First-principles data

r²SCAN+U and HSE06 predicts that Mn4B2S6O25 (P-3) has a clamped-ion dielectric permittivity ε(∞) of 2.59, an ε_ionic of 3.91, a refractive index of 1.61, a linear birefringence of 0.002, a reflectivity below the band gap of 0.055 and an αe of 36.9 Å³ per formula unit.